Computed values

Formula & Symmetry & System & Method & Remark & Energy relative to the ferromagnetically initialized state [meV per Fe atom] \\
\hline
Zr5PtFe4 & P4/mmm & spins alternating (110) planes & r2SCAN & doubtful: it includes the strain energy of another functional's geometry & 107.0 \\